r2SCAN predicts that triclinic potassium pyrocarbonate in P1, triclinic has a theoretical density of 2.14 g cm⁻³, a signed distance to the hull of all other phases (positive above) of 18 meV per atom and a cohesive energy Ec of 5.20 eV/atom. r2SCAN gives CoBO3 in C2/c a net magnetization of 0.0 Bohr magnetons per atom. r2SCAN+rVV10 predicts that rhombohedral RbSbTe2 in R-3m, rhombohedral has a theoretical density of 5.21 g cm⁻³, a signed distance to the hull of all other phases (positive above) of -4 meV per atom and a cohesive energy Ec of 2.76 eV/atom. a learned potential, harmonic, on a structure that the potential relaxed and DFT didn't gives Sr3Ru(CN)4 in P1 a lowest zone-center optical phonon frequency (MLIP, imaginary shown as negative) of 45 cm-1, a highest Γ-point phonon frequency without LO-TO splitting (machine-learning potential) of 1896 cm-1, a lowest phonon frequency at cell-doubling wavevectors from a machine-learning potential (negative if imaginary) of -15 cm-1, a frequency of the most unstable phonon mode with a machine-learned interatomic potential (negative, or 0 if all modes are stable) of -15 cm-1 and a highest phonon wavenumber calculated with a machine-learning force field of 1923 cm-1. PBEsol gives tetragonal TaRuRhAl in P4mm, tetragonal (remark: without LO-TO splitting) a highest Γ-point phonon frequency of 340 cm-1. PET-OMAD-S (machine-learned potential) gives Mg4Ag3PdSb4 in P-43m a B0 of 66 GPa. rev-vdW-DF2 predicts that a two-dimensional crystal of alpha-molybdenum trichloride (N = 2 layers) has an energy of cleavage of 0.2 J/m^2. r2SCAN predicts that Sr6PdCd2 in P-62m has a mean absorption cross section per unit volume of a small sphere in water at wavelengths from 700 to 1350 nm of 6.4 μm² per μm³ and a mean absorption cross section per unit volume of a small sphere in water at wavelengths from 400 to 700 nm of 54.9 μm² per μm³. SevenNet-l3i5+D3(BJ) (machine-learned potential) gives a two-dimensional crystal of monoclinic In5GaSe6 in Cm, monoclinic (N = 2 layers) an energy of cleavage of 0.3 J/m^2. GW (G₀W₀@PBEsol) gives TiSiC2 in P63mc a calculated E_gap of 1.6 eV. r2SCAN gives cubic CoIrBe2 in Fm-3m, cubic a theoretical density of 11.33 g cm⁻³ and a cohesive energy Ec of 5.28 eV/atom. r2SCAN gives monoclinic NaLiGeO3 in Pc, monoclinic a theoretical density of 3.41 g cm⁻³ and a cohesive energy Ec of 4.52 eV/atom.